* Mg3Cd2ZnSe6 in No. 156: DFT (PBEsol) conventional cell volume (12 atoms) 314.4 Å³
* Sc4TiSb5 in I4/mmm: DFT (r2SCAN) conventional cell volume 492.7 Å³, number of atoms in the cell 20